DFT results

HfTi2Mo3C6 (space group P6322), dilute Cu solute; r²SCAN; dilute heat of solution of Cu: 3.40 eV; Cu solution enthalpy at saturation: 3.40 eV; Cu solute misfit volume ΔV: -4.4 Å3; heat of solution at saturation minus that from the element: 0.00 eV